Calculated properties

* Ga1 In1 S2 (space group P-6m2): vdW-DF-cx unit cell volume 191.5 Å³, number of formula units Z 2
* Cd3 Te5 Zn2 (space group Cm): WC unit cell volume 640.5 Å³, number of formula units Z 2
* B2 O5 Sr2 (space group Immm): r2SCAN unit cell volume 284.1 Å³, number of atoms in the cell 18
* Nb1 O5 V1 (space group Pc): r2SCAN unit cell volume (Z = 2) 165.3 Å³, volume per atom 11.81 Å³
* LaCuO3 (space group R-3c): PBEsol unit cell volume (hexagonal axes) 338.1 Å³, number of atoms in the cell 30, volume per atom 11.27 Å³
* rhombohedral NaN3: LDA unit cell volume (hexagonal axes) 160.0 Å³, number of atoms in the cell 12, volume per atom 13.33 Å³
* Ag3 As1 Nd1 (space group Cmme): BEEF-vdW unit cell volume 453.8 Å³, number of formula units Z 4
* Li2SrCdSb2 (space group Pmc21): PET-MAD-S 1.6 (machine-learned potential) unit cell volume 317.2 Å³, number of atoms in the cell 12
* C2 Cr1 O7 Rb3 (space group P2/m): r2SCAN+U unit cell volume (13 atoms) 216.6 Å³, volume per atom 16.66 Å³
* Ni1 Ru1 Ta6 (space group Pm-3): r2SCAN unit cell volume (8 atoms) 132.8 Å³, volume per atom 16.60 Å³
* Al1 Mg1 Re2 (space group P4mm): r2SCAN unit cell volume (4 atoms) 60.80 Å³, volume per atom 15.20 Å³
* Hg1 S5 Zn4 (space group R3m): PBEsol unit cell volume (hexagonal axes) 609.0 Å³, number of formula units Z 3
* BaSr3Cu2O4Se2 (space group I4mm): r2SCAN unit cell volume 440.2 Å³, number of formula units Z 2
* hexagonal P4O10: vdW-DF3-opt2 unit cell volume (hexagonal axes) 1170 Å³, number of atoms in the cell 84
* Co1 Ge1 La1 N1 (space group P4/nmm): MACE-MPA-0 (machine-learned potential) unit cell volume 127.6 Å³, number of formula units Z 2
* Ag1 Fe1 Mo2 O8 (space group C2/m): r2SCAN+rVV10 unit cell volume 346.6 Å³, number of atoms in the cell 24, volume per atom 14.44 Å³
* Cu1 Pt3 Rh1 (space group I4mm): r2SCAN unit cell volume (Z = 2) 145.4 Å³
* WSSe (space group P-6m2): r2SCAN+D3(BJ) unit cell volume (Z = 4) 230.3 Å³
* Al1 Bi1 Cd1 Te1 (space group Cm): SevenNet-l3i5 (machine-learned potential) unit cell volume (8 atoms) 279.5 Å³
* Br1 La1 Te1 (space group Pnma): r2SCAN+rVV10 unit cell volume 430.8 Å³, number of formula units Z 4
* infinite-layer SrFeO2 (space group P4/mmm): r2SCAN+U unit cell volume 55.48 Å³, number of atoms in the cell 4
* C1 Ga2 Mn2 Y2 (space group C2/m): r2SCAN unit cell volume 246.8 Å³, number of atoms in the cell 14, volume per atom 17.63 Å³
* Ge1 Si10 Sn1 (space group Cm): PBEsol unit cell volume (24 atoms) 509.8 Å³
* Pb1 Se2 Ta1 (space group P-6m2): PBE+D3 unit cell volume (Z = 1) 95.28 Å³